First-principles data

Li5Zn (P-62m) / PET-MAD-S 1.6 (machine-learned potential) / cell volume V (Z = 1) 105.1 Å³
monoclinic Al2InSe3 (C2/m, no. 12) / r2SCAN+rVV10 / unit cell volume 641.4 Å³ / number of atoms in the cell 24